Simulation summary

1. cubic perovskite SrTaO$_3$: HSE06 volume of the conventional unit cell 65.20 Å³, number of atoms in the cell 5, volume per atom 13.04 Å³